Computed values

When Ag3ScZrTe5 (space group C2/m, No. 12) is calculated with r2SCAN+rVV10, the unit cell volume is 1058 Å³ and the number of formula units Z is 4.